Calculated properties

ordered Mg0.2Zn0.8Se (#156) by AMSET without the carriers' screening of phonons (r2SCAN's bands fitted to HSE06's, with spin-orbit coupling) => AMSET-calculated electron mobility μ_e at 600 K 117 cm² V⁻¹ s⁻¹, AMSET power factor at 600 K and optimal electron doping 3.0 μW/(cm K²), AMSET-predicted Seebeck coefficient α at 600 K for 10¹⁹ cm⁻³ electron doping -152 μV K⁻¹, ZT at optimal n-type doping (T = 600 K, assumed κ_L) 0.16, electron drift mobility along the second-best axis at T = 600 K from AMSET 123 cm² V⁻¹ s⁻¹, inverse electron lifetime due to polar phonons in the impurity-free crystal at 600 K 84.8 per ps
BiSb3Te6 (R3m) by AMSET without the carriers' screening of phonons (r2SCAN's bands fitted to HSE06's, with spin-orbit coupling) => AMSET-calculated electron mobility μ_e at 600 K 110 cm² V⁻¹ s⁻¹, AMSET power factor at 600 K and optimal electron doping 20.8 μW/(cm K²), AMSET-predicted Seebeck coefficient α at 600 K for 10¹⁹ cm⁻³ electron doping -33 μV K⁻¹, electron drift mobility along the second-best axis at T = 600 K from AMSET 127 cm² V⁻¹ s⁻¹, inverse electron lifetime due to polar phonons in the impurity-free crystal at 600 K 66.7 per ps, relative contribution of polar optical phonons to electron scattering in the pure crystal at 600 K 87 %